Computed values

Calculations on Au6Ga (R-3) with r2SCAN yield a NN Au–Ga separation of 2.65 Å.